First-principles data

crystal, case, functional, E_strain [meV per atom], avg. in-plane σ2D (tension > 0) [N/m]
antimony telluride, "atomically thin sheet, strained -1.5% along both in-plane axes", PBE+D3(BJ), 3.962, -1.282